- Sr₂Cu₃InSn₄ (P4̄m2), substitutional zinc on the copper site (Zn_Cu) (5-fold site), 1 out of 12: DFT (r2SCAN) lattice parameter a 4.516 angstrom, unit cell dimension c 11.61 angstrom, average bond length at the dopant site (5 nearest neighbors) 2.768 angstrom, relative change in volume per atom 0.540 %
- HfZr₂Ga₂ (P4/mbm), substitutional tin on the gallium site (Sn_Ga), 1 out of 12: DFT (r2SCAN) lattice parameter a 7.306 angstrom, unit cell dimension c 3.729 angstrom, average bond length at the dopant site (9 nearest neighbors) 2.907 angstrom, relative change in volume per atom 1.236 %